Calculated properties

Crystal  Symmetry  System  Method  Se–neighbour distance averaged over the 5 closest atoms [angstrom]
SSeSn2  P-1  4:4 superlattice  r²SCAN+rVV10  2.988